Calculated properties

| compound | space group | system | method | remark | result |
|---|---|---|---|---|---|
| Bi2TeO6 | P21/c | Gd-for-Bi substitution | r2SCAN with HSE06 band edges | 4f levels left out | transition level above valence band (+1/0) 1.00 eV; transition level below conduction band (+1/0) 3.91 eV; transition level above valence band (0/-2) 3.60 eV; transition level below conduction band (0/-2) 1.32 eV |
| BeAg2SiSe4 | I-4 | interstitial H atom | HSE06 | - | transition level above valence band (+1/-1) 1.38 eV; transition level below conduction band (+1/-1) 1.06 eV |